compound, space group, case, theory, remark, result
NiAs-type CoS, P63/mmc, -, r²SCAN+rVV10, -, net spin moment 0.0 μ_B/atom
hexagonal Y2ScBi2Te, "P63/mmc, #194", -, r²SCAN, -, formation energy from the elements -1.2 eV per atom
K2Sc2TeS6, C2/m, -, r²SCAN+rVV10 shifted to the HSE06 gap, -, direct absorption onset at α = 1 μm⁻¹ 2.96 eV; computed E_onset − Eg 0.03 eV; direct absorption onset at α = 10 μm⁻¹ 2.98 eV; direct-transition absorption coefficient α(589 nm) 0.00 per μm; ideal solar conversion efficiency of a 0.5 micron thick PV cell without phonon-assisted absorption 5.1 %
orthorhombic Sr2MnO3, "Immm, #71", "+1% uniaxial deformation along [010], cell otherwise fixed", SevenNet-0 (machine-learned potential), -, strain energy per atom 0.738 meV/atom; applied uniaxial stress (σ > 0 for tension) 1.480 GPa
zinc-blende Si0.5Ge0.5, -, "pair made of a Sb dopant on a Si site and the Ge vacancy, ordered mixed crystal", HSE06, Sb_Si–v_Ge(0) can rearrange into a lower defect; Sb_Si–v_Ge can rearrange into a lower defect; v_Ge(0) can rearrange into a lower defect, "pairing energy (> 0 is attractive) for p-type limit, EF = Ev 0.87 eV; pairing energy (> 0 is attractive) for neutral defects 1.97 eV"
rhombohedral CsTl2In3F12, "R-3m, #166", -, r²SCAN, -, volume per atom 20 Å^3/atom
PbO/MoSi2N4 bilayer, -, -, r²SCAN+rVV10 with HSE06 band edges, this method failed a lab check: barrier for holes, barrier height for holes going from MoSi2N4 to PbO -0.700 eV
orthorhombic ordered Mg0.5Cd0.5S, "Pna21, #33", -, HSE06, -, computed energy gap 3.3 eV
cubic InAu3, "Fm-3m, #225", -, r²SCAN, doubtful: the cell and its end members may not have kept one structure, alloy formation energy referenced to the Im-3m phases of gold and indium -123.5 meV/atom
NiIrCl6, P-31c, 193Ir Mössbauer spectrum, r²SCAN+rVV10, -, Ir Mössbauer isomer shift with respect to iridium metal -1.16 mm/s
Sc2RuIr, -, "film, in (110) orientation,, thickness ~9 Å, Co replacing the outermost Ir atoms", PBEsol, -, net spin moment 0.1 μ_B/atom
Hg3Se2S, Cc, "(001) surface, ending in Hg over Se2S", r²SCAN+rVV10, -, work function Φ 5.1 eV